First-principles data

| crystal | space group | system | method | remark | result | experimental value |
|---|---|---|---|---|---|---|
| Ni7GaAs2 (nickel gallium arsenide) | I4/mmm | - | DFT (r2SCAN) | - | unscreened plasma energy of free electrons 4.18 eV; least unscreened plasma energy over polarisations 3.98 eV; lowest plasmon 18.90 eV; plasmonic quality −ε1/ε2 at 633 nm 0.48; sunlight absorbed by an opaque piece 36 %; daylight through a 10 nm film 27 % | - |
| Mn2O6S | R3m | - | r2SCAN+U | - | bulk modulus 53 GPa | - |
| Nb4N5 (niobium nitride) | I4/m | - | DFT (r2SCAN) | - | bulk modulus 290 GPa | - |
| AgAlO2 | P63/mmc | +1% uniaxial strain along [0001] | DFT (PBEsol) | - | energy relative to the unstrained cell 1.481 meV/atom; uniaxial stress, positive in tension 4.571 GPa | - |
| La-Rh-Sn compound La12Rh6Sn | Im-3 | - | DFT (r2SCAN) | - | unscreened plasma energy of free electrons 2.08 eV; lowest plasmon 10.77 eV; plasmonic quality −ε1/ε2 at 633 nm 0.17; sunlight absorbed by an opaque piece 42 %; daylight through a 10 nm film 28 %; mean interband ε2 from 800 to 2500 nm 41 | - |
| AgGa5 | I4/mcm | - | DFT (PBEsol) | without LO-TO splitting | highest zone-center phonon frequency 210 cm-1 | - |
| Y-Rh-In compound YRhIn2 | Cmcm | - | DFT (r2SCAN) | - | calculated band gap 0.00 eV | - |
| Fe3O4 | P2/m | - | r2SCAN+U | - | nearest neighbours (Fe–O) 1.88 Å | - |
| Ca-Pd-Ga compound Ca2Pd2Ga | Immm | - | DFT (r2SCAN) | - | calculated band gap 0.00 eV | - |
| Ga2Al2N3As | P3m1 | - | DFT (PBEsol) | - | calculated band gap 0.00 eV | - |
| Ge(110) (Fd-3m) grown on Bi2Al4O9(100) (Pbam) | - | - | r2SCAN+rVV10 | - | work of separation 1.13 J/m²; shortest distance across 1.84 Å; interface dipole 1.76 eV | - |
| BaSi4O9 | P-6c2 | iron-for-silicon substitution (Fe(Si)), crystallographic site 2c: x/a = 1/3, y/b = 2/3, z/c = 0 | hybrid DFT (HSE06) | - | emission width at 300 K (hole capture at charge -2) 0.82 eV | - |
| Ti-Co compound TiCo | Pm-3m | (110) biaxial strain, ε∥ = +2%, ε⊥ = 0 | BEEF-vdW | - | net magnetic moment 0.46 μB/atom | - |
| Rh2PdAuNi4Ge4 | I4mm | +1.6% biaxial strain in the (001) plane, other dimensions held | BLYP | - | density of states within about 0.4 eV of the Fermi level 0.350 states/eV per atom | - |
| orthorhombic ScLaO3 | Pnma | hafnium-for-scandium substitution (Hf(Sc)) | a hydrogen-like model (on r2SCAN's band mass) | a hydrogen-like estimate | defect's donor level by HSE06, below the conduction-band bottom 0.02 eV; defect's deepest level by HSE06, from the nearer band edge 0.02 eV | - |
| BaNi9As5 | P63/mmc | - | DFT (r2SCAN) | - | states at the Fermi level per eV per atom of its element (Ba 5d) 0.58; states at the Fermi level per eV per atom of its element (Ni 3d) 0.68; states at the Fermi level per eV per atom of its element (As 4s) 0.021; states at the Fermi level per eV per atom of its element (As 4p) 0.39 | - |
| Cd2SSe | I41/amd | - | PET-OMat-S (machine-learned potential) | - | volume 22.3 Å³/atom | - |
| S | P3221 | - | the RPA on formation and cohesion (on r2SCAN's orbitals) | - | cohesive energy by the RPA 2.70 eV per atom; formation energy by the RPA 0.04 eV per atom | S (Fddd): cohesive energy 276.98 kJ/mol (atomisation enthalpy at 298 K); S (monoclinic β, P21/c): formation enthalpy 0.3 kJ/mol, or 0.0031 eV/atom (relative to rhombic sulfur) |
| C2H8ClN5O | P-1 | - | HSE06+BSE | - | binding energy of the lowest direct exciton 1.727 eV; energy of the lowest bright exciton 4.233 eV; refractive index at 589 nm with excitons 1.755 | - |
| NaZr2SbTe2 | R-3m | - | hybrid DFT (HSE06) | - | lowest optical phonon at the zone centre (negative if imaginary) 74.96 cm⁻¹ | - |
| CrTlSeO6 | P312 | - | DFT (r2SCAN) | - | calculated band gap with spin-orbit coupling 0.00 eV | - |
| SrMn3O4 (strontium manganese oxide) | P21 | - | r2SCAN+U | - | largest atomic moment 4.11 μB; magnetisation 0.00 T; lead of parallel spins over the best other order -88.2 meV per magnetic atom | - |
| Pnma CaZrO3(001) on Pnma YScO3(001) | - | - | r2SCAN+rVV10 | - | work of separation 3.22 J/m²; shortest distance across 2.08 Å; interface dipole -0.116 eV | - |
| Na3CoCO7P | P21 | - | r2SCAN+U | - | vibrational free energy (50 K) 84 meV/atom; vibrational free energy (100 K) 82 meV/atom; vibrational free energy (200 K) 72 meV/atom; vibrational free energy (298 K) 55 meV/atom; vibrational free energy (600 K) -30 meV/atom; vibrational free energy (1000 K) -195 meV/atom | - |